DFT results

| Formula | Space group | System | Method | Harmonic vibrational heat capacity at 298 K calculated with r2SCAN [J/(mol K)] | observed |
|---|---|---|---|---|---|
| lithium silver oxide (LiAg3O2) | Ibam | element: Ag | r²SCAN, harmonic, at constant volume | 129.6 | - |
| magnesium niobium nitride (Mg2NbN3) | P2_1/c | - | r²SCAN, harmonic, at constant volume | 109.2 | - |
| zirconium cobalt nitride (Zr4CoN2) | Cmcm | - | r²SCAN, harmonic, at constant volume | 150.5 | - |
| titanium aluminum carbide (Ti2Al4C5) | R-3m | - | r²SCAN, harmonic, at constant volume | 185 | - |
| Li2W4O8I3Br7 | P-1 | - | r²SCAN+rVV10, harmonic, at constant volume | 514 | - |
| chalcopyrite AgGaSe2 | - | - | r²SCAN+rVV10, harmonic, at constant volume | 95.2 | - |
| barium palladium silicide (Ba2PdSi) | P2_1/m | - | r²SCAN, harmonic, at constant volume | 96.4 | - |
| zirconium titanium germanide (ZrTi2Ge) | Cmcm | - | r²SCAN, harmonic, at constant volume | 92.8 | - |
| Rb-Na-Hg compound RbNaHg4 | P6/mmm | - | r²SCAN+rVV10, harmonic, at constant volume | 148.2 | - |
| hafnium vanadium silicide (HfVSi) | I4/mmm | - | r²SCAN, harmonic, at constant volume | 66.0 | - |
| cobalt oxide (CoO2) | Pa-3 | - | r²SCAN, harmonic, at constant volume | 49.2 | - |
| platinum gallium oxide (PtGaO4) | I4_1md | - | r²SCAN, harmonic, at constant volume | 107.4 | - |
| zirconium nitride (Zr4N5) | C2/m | - | r²SCAN, harmonic, at constant volume | 172.8 | - |
| AlAsO3 | R-3 | - | r²SCAN+D4, harmonic, at constant volume | 85.5 | - |
| B2 MgAg | Pm-3m | - | r²SCAN, harmonic, at constant volume | 47.2 | heat capacity = 48.8 J/(mol K) (290 to 373 K, mean over 17-100 C) |
| calcium scandium platinum phosphide (Ca2ScPt7P3) | I-4m2 | element: P | r²SCAN, harmonic, at constant volume | 300 | - |
| LaSI | Pbca | - | r²SCAN+rVV10, harmonic, at constant volume | 71.4 | - |
| Li-Rh-Ga compound Li2RhGa | F-43m | - | r²SCAN, harmonic, at constant volume | 86.0 | - |
| Al5C3N | P6_3/mmc | - | r²SCAN, harmonic, at constant volume | 145.8 | - |
| La2PI2 | P-3m1 | - | r²SCAN+rVV10, harmonic, at constant volume | 120.0 | - |
| Al5Sb3Te3 | Pmm2 | - | r²SCAN+rVV10, harmonic, at constant volume | 251 | - |
| Cd3Sb2O8 | I4_1/a | - | r²SCAN, harmonic, at constant volume | 255 | - |
| vanadium phosphide (V2P) | Pnnm | - | r²SCAN, harmonic, at constant volume | 63.3 | - |
| silver cadmium tin telluride (Ag2CdSnTe4) | I-4 | - | r²SCAN+rVV10, harmonic, at constant volume | 194.4 | - |